Calculated properties

rev-vdW-DF2 run on ZrAuGa [P-6m2] finished: unit cell volume (Z = 2) = 110.7 Å³, volume per atom = 18.44 Å³
r2SCAN meta-GGA run on Pt5CoAl4 [P4/mmm] finished: volume of the conventional unit cell (10 atoms) = 142.0 Å³
r2SCAN meta-GGA run on EuIr2As2 [I4/mmm] finished: unit cell volume (Z = 2) = 195.7 Å³, volume per atom = 19.57 Å³
r2SCAN meta-GGA run on Cd3IrAu2 [P4/mmm] finished: unit cell volume = 107.7 Å³, number of atoms in the cell = 6
DFT-LDA run on InAl5As6 [C222] finished: unit cell volume = 557.3 Å³, number of atoms in the cell = 24
r2SCAN meta-GGA run on Ti2N2S [I4/mmm] finished: unit cell volume = 166.3 Å³, number of formula units Z = 2, volume per atom = 16.63 Å³
HSE06 hybrid DFT run on CsPN2 [Fd-3m] finished: cell volume (32 atoms) = 437.6 Å³
r2SCAN meta-GGA run on ErFe3N4 [Pmn21] finished: unit-cell volume (32 atoms) = 363.5 Å³
r²SCAN+D3(BJ) run on WTi2S5Te [P3m1] finished: unit cell volume = 176.7 Å³, number of atoms in the cell = 9
SevenNet-0 (machine-learned potential) run on SrNiSnSi [Pm] finished: unit-cell volume = 174.1 Å³, number of atoms in the cell = 8
GGA-PBEsol run on Ti2N2O [Cmc21] finished: cell volume (Z = 4) = 325.4 Å³
HSE06 hybrid DFT run on Cs2AuCl [Cmcm] finished: unit cell volume (16 atoms) = 698.2 Å³
GGA-PBEsol run on CrNi2Sn [Pm-3m] (remark: not the ground state) finished: conventional cell volume = 214.1 Å³, number of formula units Z = 4, volume per atom = 13.38 Å³
PET-OMat-S (machine-learned potential) run on η-TiNi3 [P63/mmc] finished: unit cell volume (Z = 4) = 186.5 Å³
GGA-PBE run on bismuth oxyselenide (Bi2O2Se) [I4/mmm] finished: cell volume (Z = 2) = 195.1 Å³
r2SCAN meta-GGA run on CaIr2P2 [P3221] finished: cell volume V = 267.4 Å³, number of atoms in the cell = 15
GGA-PBE run on Fe3Co5B4 [Amm2] finished: conventional cell volume = 211.6 Å³, number of formula units Z = 2
PET-OMat-S (machine-learned potential) run on Zn4S3Se [P3m1] finished: volume of the unit cell = 168.3 Å³, number of formula units Z = 1, volume per atom = 21.03 Å³
PET-OMat-S (machine-learned potential) run on WC2SiO8 [Pm] finished: unit cell volume (12 atoms) = 143.5 Å³
HSE12 run on Hf2CSi [P63/mmc] finished: conventional cell volume = 123.4 Å³, number of formula units Z = 2
r2SCAN meta-GGA run on MoMn4C2 [P21] finished: cell volume V (14 atoms) = 163.4 Å³
r2SCAN meta-GGA run on Ti2TeS2 [P21/m] finished: unit cell volume (10 atoms) = 203.0 Å³
PET-OMat-S (machine-learned potential) run on SrCaSn2Te3S [Pm] finished: volume of the unit cell (8 atoms) = 266.5 Å³
HSE06 hybrid DFT run on rubidium tantalate (RbTaO3) [R3m] finished: volume of the conventional unit cell (hexagonal axes) = 198.8 Å³, number of atoms in the cell = 15